Compound & Symmetry & Functional & Result \\
\hline
Y$_3$Mg$_2$Ni$_2$ & Cmmm, #65 & DFT-r2SCAN & magnitude of C$_Q$(Ni) 13.9 MHz; highest ν$_{NQR}$(Ni) 7.20 MHz \\
ZrIrPtZn & I$\bar{4}$m2, #119 & DFT-r2SCAN & magnitude of C$_Q$(Zn) 2.42 MHz; highest ν$_{NQR}$(Zn) 0.727 MHz \\
C11H10BrN3O & P-1 & r²SCAN+rVV10 & magnitude of C$_Q$(Br) 554 MHz; highest ν$_{NQR}$(Br) 277 MHz \\
NaHIBr & Cm, #8 & r²SCAN+rVV10 & magnitude of C$_Q$(H) 0.035 MHz; highest ν$_{NQR}$(H) 0.026 MHz; principal component of the electric field gradient at the iodine site 41.4 ×10²¹ V/m²; (V$_{xx}$ − V$_{yy}$)/V$_{zz}$ at the I site 0.03; magnitude of C$_Q$(I) 689 MHz; highest ν$_{NQR}$(I) 207 MHz \\
Sr$_2$MgPt$_2$Al & Ibam, #72 & DFT-r2SCAN & magnitude of C$_Q$(Mg) 1.92 MHz; highest ν$_{NQR}$(Mg) 0.520 MHz; principal component of the electric field gradient at the aluminum site 0.35 ×10²¹ V/m²; magnitude of C$_Q$(Al) 1.23 MHz; highest ν$_{NQR}$(Al) 0.356 MHz \\
GdVB$_4$ & Pbam, #55 & DFT-r2SCAN & magnitude of C$_Q$(V) 6.70 MHz; highest ν$_{NQR}$(V) 1.31 MHz \\
HfZrNiSi₂ & #12 & DFT-r2SCAN & magnitude of C$_Q$(Zr) 10.8 MHz; highest ν$_{NQR}$(Zr) 3.18 MHz; principal component of the electric field gradient at the nickel site 2.41 ×10²¹ V/m²; (V$_{xx}$ − V$_{yy}$)/V$_{zz}$ at the Ni site 0.33; magnitude of C$_Q$(Ni) 9.45 MHz; highest ν$_{NQR}$(Ni) 4.81 MHz \\
CuAs$_2$O$_6$ & C2/m, #12 & r²SCAN+U & magnitude of C$_Q$(As) 23.2 MHz; highest ν$_{NQR}$(As) 12.3 MHz \\
CoAlSi & P2$_1$/m, #11 & DFT-r2SCAN & magnitude of C$_Q$(Al) 10.9 MHz; highest ν$_{NQR}$(Al) 2.92 MHz; principal component of the electric field gradient at the silicon site -4.51 ×10²¹ V/m²; (V$_{xx}$ − V$_{yy}$)/V$_{zz}$ at the Si site 0.88 \\
TiIn & Pnma, #62 & DFT-r2SCAN & magnitude of C$_Q$(In) 176 MHz; highest ν$_{NQR}$(In) 28.2 MHz \\
Li$_5$NBr$_2$ & Immm, #71 & DFT-r2SCAN & magnitude of C$_Q$(Br) 19.3 MHz; highest ν$_{NQR}$(Br) 9.81 MHz \\
Li$_4$MnTaO$_6$ & C2, #5 & r²SCAN+U & magnitude of C$_Q$(Ta) 1130 MHz; highest ν$_{NQR}$(Ta) 242 MHz \\
C$_{19}$H$_{17}$NS & P$\bar{1}$, #2 & r²SCAN+rVV10 & magnitude of C$_Q$(S) 42.6 MHz; highest ν$_{NQR}$(S) 22.7 MHz \\
K$_2$NiNp$_3$O$_{12}$ & P$\bar{1}$, #2 & r²SCAN+U & magnitude of C$_Q$(Ni) 11.6 MHz; highest ν$_{NQR}$(Ni) 5.96 MHz \\
La$_2$N$_2$S & C2/c, #15 & DFT-r2SCAN & magnitude of C$_Q$(N) 2.52 MHz; highest ν$_{NQR}$(N) 2.04 MHz; principal component of the electric field gradient at the sulfur site -1.17 ×10²¹ V/m²; (V$_{xx}$ − V$_{yy}$)/V$_{zz}$ at the S site 0.49; magnitude of C$_Q$(S) 1.96 MHz; highest ν$_{NQR}$(S) 1.02 MHz \\
BaRh$_2$B$_2$N & I4/mmm, #139 & DFT-r2SCAN & magnitude of C$_Q$(N) 0.626 MHz; highest ν$_{NQR}$(N) 0.470 MHz \\
CaLa$_2$N & R3m, #160 & r²SCAN+rVV10 & magnitude of C$_Q$(N) 0.036 MHz; highest ν$_{NQR}$(N) 0.027 MHz \\
CuMgP$_2$O$_7$ & C2, #5 & r²SCAN+U & magnitude of C$_Q$(Mg) 12.9 MHz; highest ν$_{NQR}$(Mg) 3.83 MHz; principal component of the electric field gradient at the phosphorus site 6.20 ×10²¹ V/m²; (V$_{xx}$ − V$_{yy}$)/V$_{zz}$ at the P site 0.21 \\
Ba₂CoTaO₆ & #71 & r²SCAN+U & magnitude of C$_Q$(Co) 199 MHz; highest ν$_{NQR}$(Co) 42.3 MHz; principal component of the electric field gradient at the tantalum site -5.78 ×10²¹ V/m²; (V$_{xx}$ − V$_{yy}$)/V$_{zz}$ at the Ta site 0.15; magnitude of C$_Q$(Ta) 443 MHz; highest ν$_{NQR}$(Ta) 94.8 MHz \\
LaNi$_2$Ge & R$\bar{3}$m, #166 & DFT-r2SCAN & magnitude of C$_Q$(Ni) 15.3 MHz; highest ν$_{NQR}$(Ni) 7.63 MHz; principal component of the electric field gradient at the germanium site 7.88 ×10²¹ V/m²; (V$_{xx}$ − V$_{yy}$)/V$_{zz}$ at the Ge site 0.00; magnitude of C$_Q$(Ge) 37.3 MHz; highest ν$_{NQR}$(Ge) 6.22 MHz \\
Tl$_2$SbSe$_3$ & C2/m, #12 & r²SCAN+rVV10 & magnitude of C$_Q$(Sb) 10.5 MHz; highest ν$_{NQR}$(Sb) 3.15 MHz \\
Ca2Cu7Al & P-4m2 & DFT-r2SCAN & magnitude of C$_Q$(Al) 3.12 MHz; highest ν$_{NQR}$(Al) 0.935 MHz \\
Nb$_2$GeB & P6$_3$/mmc, #194 & DFT-r2SCAN & magnitude of C$_Q$(Ge) 67.7 MHz; highest ν$_{NQR}$(Ge) 11.3 MHz; principal component of the electric field gradient at the boron site -0.13 ×10²¹ V/m²; (V$_{xx}$ − V$_{yy}$)/V$_{zz}$ at the B site 0.00; magnitude of C$_Q$(B) 0.126 MHz; highest ν$_{NQR}$(B) 0.063 MHz \\
C$_{14}$H$_4$N$_4$O$_2$S$_2$ & P2$_1$/c, #14 & r²SCAN+rVV10 & magnitude of C$_Q$(S) 32.1 MHz; highest ν$_{NQR}$(S) 16.1 MHz \\
Ca$_3$Ni$_6$IrB$_2$ & R$\bar{3}$m, #166 & DFT-r2SCAN & magnitude of C$_Q$(B) 0.419 MHz; highest ν$_{NQR}$(B) 0.210 MHz \\
Sr$_2$CaTeO$_6$ & R$\bar{3}$, #148 & DFT-r2SCAN & magnitude of C$_Q$(O) 5.98 MHz; highest ν$_{NQR}$(O) 1.78 MHz \\
SrCo$_2$Ga$_2$ & I4/mmm, #139 & DFT-r2SCAN & magnitude of C$_Q$(Co) 16.9 MHz; highest ν$_{NQR}$(Co) 3.61 MHz; principal component of the electric field gradient at the gallium site 7.58 ×10²¹ V/m²; (V$_{xx}$ − V$_{yy}$)/V$_{zz}$ at the Ga site 0.00; magnitude of C$_Q$(Ga) 31.3 MHz; highest ν$_{NQR}$(Ga) 15.7 MHz \\
BaPd$_2$Sb$_2$ & I4/mmm, #139 & r²SCAN+rVV10 & magnitude of C$_Q$(Pd) 18.1 MHz; highest ν$_{NQR}$(Pd) 5.43 MHz; principal component of the electric field gradient at the antimony site 21.5 ×10²¹ V/m²; (V$_{xx}$ − V$_{yy}$)/V$_{zz}$ at the Sb site 0.00; magnitude of C$_Q$(Sb) 283 MHz; highest ν$_{NQR}$(Sb) 84.9 MHz \\
Cs2Rb2BeAs2 & R-3m & r²SCAN+rVV10 & magnitude of C$_Q$(Rb) 18.5 MHz; highest ν$_{NQR}$(Rb) 9.23 MHz; principal component of the electric field gradient at the beryllium site -1.14 ×10²¹ V/m²; (V$_{xx}$ − V$_{yy}$)/V$_{zz}$ at the Be site 0.00; magnitude of C$_Q$(Be) 1.46 MHz; highest ν$_{NQR}$(Be) 0.730 MHz \\
CsSrBiBr$_6$ & P312, #149 & r²SCAN+rVV10 & magnitude of C$_Q$(Sr) 6.71 MHz; highest ν$_{NQR}$(Sr) 1.12 MHz; principal component of the electric field gradient at the bismuth site -1.58 ×10²¹ V/m²; (V$_{xx}$ − V$_{yy}$)/V$_{zz}$ at the Bi site 0.00; magnitude of C$_Q$(Bi) 16.1 MHz; highest ν$_{NQR}$(Bi) 2.68 MHz \\
KMgP & P4/nmm, #129 & DFT-r2SCAN & magnitude of C$_Q$(Mg) 3.46 MHz; highest ν$_{NQR}$(Mg) 1.04 MHz; principal component of the electric field gradient at the phosphorus site 0.33 ×10²¹ V/m²; (V$_{xx}$ − V$_{yy}$)/V$_{zz}$ at the P site 0.00 \\
Cs$_2$RbAg$_3$Sb$_2$ & R$\bar{3}$m, #166 & r²SCAN+rVV10 & magnitude of C$_Q$(Rb) 4.07 MHz; highest ν$_{NQR}$(Rb) 2.04 MHz; principal component of the electric field gradient at the silver site -18.7 ×10²¹ V/m²; (V$_{xx}$ − V$_{yy}$)/V$_{zz}$ at the Ag site 0.21; principal component of the electric field gradient at the antimony site 4.86 ×10²¹ V/m²; (V$_{xx}$ − V$_{yy}$)/V$_{zz}$ at the Sb site 0.00 \\